Calculated properties

## AgCo(SO₄)₂ (C2/m)
r²SCAN+U results
electronic density of states at the Fermi level N(EF): 0.091 per eV per atom